Computed values

- SrAlBO₄ [P6₃]: DFT (r2SCAN) net magnetic moment 0.00 μB per formula unit
- CsY₂Au₇ [R-3m]: DFT (r2SCAN) net magnetic moment 0.00 μB per formula unit